With PET-OMat-S (machine-learned potential), we obtain for Ba3O9W2 (space group R-3m, #166) a unit cell volume (hexagonal axes, 42 atoms) of 627.5 Å³.
With PET-OMat-S (machine-learned potential), we obtain for iron (space group Fm-3m, #225) a unit cell volume of 41.30 Å³ and a number of atoms in the cell of 4.
Calculations on ScZn2SbSO5 (space group P1) with r2SCAN meta-GGA yield a unit cell volume (10 atoms) of 124.6 Å³ and a volume per atom of 12.46 Å³.
With DFT (PBE), we obtain for Hf2Ni2Sn (space group P4/mbm, #127) a unit cell volume (10 atoms) of 169.9 Å³.
With r2SCAN meta-GGA, we obtain for Ni5Rh6 (space group P-1, #2) a unit cell volume of 137.9 Å³, a number of formula units Z of 1 and a volume per atom of 12.54 Å³.
Calculations on GePt2Si (space group Pmc2_1, #26) with DFT (PBEsol) yield a unit cell volume of 124.0 Å³ and a number of formula units Z of 2.
Calculations on Heusler GaMnRu2 (space group Fm-3m, #225) with optB88-vdW yield a unit cell volume (16 atoms) of 214.6 Å³.
With r2SCAN meta-GGA, we obtain for AgF4Li (space group C2/m, #12) a unit cell volume of 146.8 Å³ and a number of atoms in the cell of 12.
With r2SCAN meta-GGA, we obtain for Ru3V (space group Pmm2, #25) a unit cell volume of 53.75 Å³ and a number of atoms in the cell of 4.
Calculations on BaLi2Mg4 (space group I4/mmm, #139) with r2SCAN meta-GGA yield a unit cell volume (14 atoms) of 387.5 Å³ and a volume per atom of 27.68 Å³.
Calculations on SrRh2Sn2 (space group I4/mmm) with PET-OMat-S (machine-learned potential) yield a unit cell volume (Z = 2) of 232.8 Å³.
With DFT (PBEsol), we obtain for NaAlS2 (space group R3m) a unit cell volume (hexagonal axes, Z = 3) of 215.4 Å³.
Calculations on Fe6Ga3Al2V (space group Immm) with DFT (PBEsol) yield a unit cell volume of 274.3 Å³ and a number of formula units Z of 2.
Calculations on Ni2PtGa3 (space group P212121) with r2SCAN meta-GGA yield a unit cell volume (24 atoms) of 318.0 Å³.
With SCAN, we obtain for Ru2MnGe (space group Fm-3m) a unit cell volume (Z = 4) of 209.8 Å³ and a volume per atom of 13.11 Å³.
With r²SCAN+D4, we obtain for B4Ga3P7 (space group I-4m2, #119) a unit cell volume of 416.7 Å³ and a number of formula units Z of 2.